r2SCAN meta-GGA predicts that intermetallic CoIr in Pmmn has a bulk resistivity times mean free path along the axis where the product is largest of 11.7 ×10⁻¹⁶ Ω m². r2SCAN meta-GGA gives Sc4PtAl3 in P4/mmm a bulk resistivity times mean free path along the axis where the product is largest of 37.0 ×10⁻¹⁶ Ω m². r2SCAN meta-GGA predicts that intermetallic VRhPd in I4mm has a bulk resistivity times mean free path along the axis where the product is largest of 20.6 ×10⁻¹⁶ Ω m². r2SCAN meta-GGA predicts that Ba2PdZn4Ge3 in P-4m2 has a bulk resistivity times mean free path along the axis where the product is largest of 88.4 ×10⁻¹⁶ Ω m². r2SCAN meta-GGA predicts that intermetallic ScCoIr2Ga4 in R-3m has a bulk resistivity times mean free path along the axis where the product is largest of 57.1 ×10⁻¹⁶ Ω m². r2SCAN meta-GGA predicts that RhPt3Ge4 in Pm has a bulk resistivity times mean free path along the axis where the product is largest of 23.3 ×10⁻¹⁶ Ω m². r2SCAN meta-GGA gives intermetallic Zr8Rh3Ag in P4/mmm a bulk resistivity times mean free path along the axis where the product is largest of 42.9 ×10⁻¹⁶ Ω m². r2SCAN meta-GGA predicts that SrMg2RhGa in P4/mmm has a bulk resistivity times mean free path along the axis where the product is largest of 27.2 ×10⁻¹⁶ Ω m² and a degree of spin polarization of the current of 12 %. r2SCAN meta-GGA predicts that intermetallic Fe2Pd3Ag in P4/mmm has a bulk resistivity times mean free path along the axis where the product is largest of 12.6 ×10⁻¹⁶ Ω m² and a degree of spin polarization of the current of 45 %. r2SCAN meta-GGA gives AgAu in Pmmn a bulk resistivity times mean free path along the axis where the product is largest of 10.7 ×10⁻¹⁶ Ω m². r²SCAN+rVV10 gives SrBi2Sb (strontium bismuth antimonide) in P4/mmm a bulk resistivity times mean free path along the axis where the product is largest of 13.0 ×10⁻¹⁶ Ω m². r2SCAN meta-GGA gives intermetallic Zr5RuCu4 in P4/mmm a bulk resistivity times mean free path along the axis where the product is largest of 42.2 ×10⁻¹⁶ Ω m² and a degree of spin polarization of the current of -26 %.